When CsRu(CN)3 (P4bm) is calculated with r²SCAN+rVV10, the differential Raman cross-section per unit volume of the most intense peak between 1800 and 2800 cm⁻¹ is 2182.6 10⁻⁹ per cm and steradian.